Computed values

PbSnGeTe3 (Cm) (temperature: 600, bands: hse06, carriers: holes, doping: 19) was studied in strained cells' levels (r2SCAN, without spin-orbit coupling), where its hole deformation potential Ξh equals 3.0 eV.
Within strained cells' levels (r2SCAN, without spin-orbit coupling), ScGeAsTe4 (Pnma) (temperature: 900, bands: hse06, carriers: holes, doping: 19) is found to have a hole deformation potential Ξh of 3.4 eV.
Y3ScO6 (R-3) was studied in strained cells' levels (r2SCAN, without spin-orbit coupling), where its hole deformation potential Ξh equals 2.5 eV.